- elpasolite LaLiCs2Cl6: GGA-PBEsol unit-cell volume (40 atoms) 1186 Å³, volume per atom 29.64 Å³
- RuV2Si2 [P4/mbm, tetragonal]: r²SCAN volume of the unit cell (10 atoms) 129.3 Å³
- HfSSe [P3m1]: rev-vdW-DF2 cell volume 70.19 Å³, number of formula units Z 1, volume per atom 23.40 Å³
- SeOH2 [Pca21]: DFT-LDA (remark: doubtful: it relaxed to a cell whose proportions differ from the given one's by over 8%) volume of the unit cell (16 atoms) 171.2 Å³, volume per atom 10.70 Å³